{"formula": "Mn3Ir", "sg": "Pm-3n, #223", "xc": "GGA-PBEsol", "remark": "not the ground state", "volume of the unit cell [Å³]": 93.48, "number of atoms in the cell": 8}
{"formula": "AgLaNb2O7", "sg": "I-4m2, #119", "xc": "SevenNet-l3i5 (machine-learned potential)", "cell volume V (22 atoms) [Å³]": 335.7, "volume per atom [Å³]": 15.26}
{"formula": "antimony trisulfide", "sg": "R-3m, #166", "xc": "MACE-MPA-0+D3(BJ) (machine-learned potential)", "unit cell volume (hexagonal axes) [Å³]": 353.6, "number of atoms in the cell": 15, "volume per atom [Å³]": 23.57}
{"formula": "LaHgAsO", "sg": "P4/nmm", "xc": "r²SCAN", "conventional cell volume [Å³]": 166.8, "number of atoms in the cell": 8, "volume per atom [Å³]": 20.85}
{"formula": "molybdenum", "xc": "LDA", "unit cell volume [Å³]": 30.21, "number of atoms in the cell": 2}
{"formula": "Ba2Ga2TaNbO10", "sg": "P-1, #2", "xc": "PET-OMAD-S (machine-learned potential)", "unit-cell volume (16 atoms) [Å³]": 229.2}
{"formula": "Rb2HfF6", "sg": "P-3m1", "xc": "RPBE", "unit cell volume (Z = 1) [Å³]": 180.9}
{"formula": "MgZn", "sg": "P213, #198", "xc": "r²SCAN", "volume of the unit cell [Å³]": 144.8, "number of formula units Z": 4, "volume per atom [Å³]": 18.10}
{"formula": "CO2", "sg": "Fm-3m", "xc": "PW91", "unit-cell volume (Z = 4) [Å³]": 92.34}
{"formula": "Cd2HgSTe2", "sg": "I-4m2, #119", "xc": "LDA", "unit cell volume [Å³]": 360.9, "number of atoms in the cell": 12}
{"formula": "LiHg2TlSe4", "sg": "I-42m, #121", "xc": "LDA", "unit-cell volume [Å³]": 429.7, "number of formula units Z": 2}
{"formula": "Ba4ErRu3O12", "sg": "Cm", "xc": "r²SCAN", "unit cell volume (Z = 2) [Å³]": 576.8}
{"formula": "B2 CoAl", "sg": "Pm-3m", "xc": "GGA-PBE", "unit cell volume [Å³]": 23.20, "number of atoms in the cell": 2}
{"formula": "Fe7GaAl4", "sg": "P-3m1, #164", "xc": "r²SCAN", "unit cell volume [Å³]": 150.6, "number of formula units Z": 1}
{"formula": "hexagonal InGaO3", "sg": "P63/mmc, #194", "xc": "GGA-PBEsol", "unit cell volume [Å³]": 115.5, "number of atoms in the cell": 10}
{"formula": "MoNi2", "sg": "Fd-3m, #227", "xc": "OFR2", "unit cell volume (24 atoms) [Å³]": 284.0, "volume per atom [Å³]": 11.83}